Ca₂RhCuIn (Imm2, No. 44); DFT-r2SCAN; average net Bader charge per Ca atom 1.33 e; average net Bader charge per Rh atom -1.47 e; average net Bader charge per Cu atom -0.77 e; average net Bader charge per In atom -0.43 e
La₂Pd₆As (R-3m, No. 166); DFT-r2SCAN; ρλ along the worst axis 19.5 ×10⁻¹⁶ Ω m²
ErAgGe (P-62m, No. 189), p-type carriers; DFT-HSE06; thermoelectric power at 300 K and a carrier density of 1e+18 cm⁻³ -19 uV/K; thermoelectric power at 300 K and a carrier density of 1e+19 cm⁻³ -19 uV/K; thermoelectric power at 300 K and a carrier density of 1e+20 cm⁻³ -14 uV/K; thermoelectric power at 300 K and a carrier density of 1e+21 cm⁻³ 25 uV/K
Li₂PaF₇ (C2/c, No. 15); DFT-r2SCAN; DOS effective mass md* of the conduction band 43 m_0; effective density of states for electrons at T = 300 K 7e+21 per cm³; energy of the next conduction band above the lowest one 0.00 eV; effective mass of a hole (m*h) 17 m_0; hole density-of-states effective mass 23 m_0; Nv at 300 K 2.8e+21 per cm³